DFT results

Formula, Space group, Method, Remark, Result
NdOI, P4/nmm, PBEsol, -, unit-cell volume 146.0 Å³; number of formula units Z 2
ordered CdGe0.5Si0.5Sb2, I-4, PET-MAD-S 1.6 (machine-learned potential), -, conventional cell volume 493.1 Å³; number of atoms in the cell 16
NiTe2, Fd-3m, r2SCAN+rVV10, -, volume of the unit cell 1162 Å³; number of atoms in the cell 48
PtAg8, I4/mmm, r2SCAN-L, -, unit cell volume (Z = 2) 312.9 Å³
KSm3Cu8Si8, P4/mmm, r²SCAN, -, cell volume V 326.2 Å³; number of atoms in the cell 20; volume per atom 16.31 Å³
Li3YCl6, R3, r²SCAN, -, unit cell volume (hexagonal axes) 650.4 Å³; number of atoms in the cell 30; volume per atom 21.68 Å³
Li3AgPd2H4, Amm2, PBE, doubtful: it relaxed to a cell whose proportions differ from the given one's by over 8%, volume of the conventional unit cell 209.6 Å³; number of atoms in the cell 20
V2ZnN, R-3m, r²SCAN, -, unit-cell volume (hexagonal axes) 138.1 Å³; number of atoms in the cell 12
B1 zinc monoxide, -, SevenNet-0 (machine-learned potential), -, cell volume (8 atoms) 81.46 Å³
Al2GaF9, P-3m1, PBEsol, -, cell volume 147.7 Å³; number of atoms in the cell 12
ordered Mg0.4Cd0.4Zn0.2Se, Imm2, r²SCAN, -, conventional cell volume (20 atoms) 530.2 Å³
alpha-PbO2-type calcium dichloride, -, HSE06, -, unit cell volume (Z = 4) 339.1 Å³; volume per atom 28.26 Å³
NaIn5Br6, C2/m, r2SCAN+rVV10, -, conventional cell volume (24 atoms) 752.9 Å³; volume per atom 31.37 Å³
NaIO3 (sodium iodate), P6_3, r²SCAN, -, cell volume (10 atoms) 166.0 Å³
RbScSiO4, P63, PBE, -, cell volume (Z = 2) 254.0 Å³; volume per atom 18.15 Å³
CaZn2SSe2, I-4m2, r²SCAN, -, volume of the unit cell 301.8 Å³; number of atoms in the cell 12; volume per atom 25.15 Å³
LuInO2F2, Pc, r²SCAN, -, unit-cell volume (Z = 2) 155.9 Å³; volume per atom 12.99 Å³
β-cadmium diphosphide, -, BLYP, -, unit cell volume (24 atoms) 610.3 Å³; volume per atom 25.43 Å³
TaSiGe, Fmm2, r²SCAN, -, volume of the conventional unit cell 183.6 Å³; number of formula units Z 4
AgAlSe2 (silver aluminium diselenide), P-4m2, SG4, -, volume of the unit cell (4 atoms) 95.93 Å³
ScPd2In2, P-3m1, PET-OMAD-S (machine-learned potential), -, unit cell volume 97.68 Å³; number of formula units Z 1
GaAlSb2, P3m1, PBEsol, -, unit cell volume 115.8 Å³; number of formula units Z 1; volume per atom 28.94 Å³
Hf4Co7Ge6, Im-3m, PBE, -, unit cell volume (Z = 2) 483.1 Å³
In5C3N, P6_3mc, LDA, -, volume of the conventional unit cell (Z = 2) 287.0 Å³; volume per atom 15.94 Å³